formula; symmetry; functional; remark; unit cell volume (6 atoms) [Å³]; volume per atom [Å³]
CO2 (carbon dioxide); #136; HSE06+D3; doubtful: two programs disagree under rVV10; 90.62; 15.10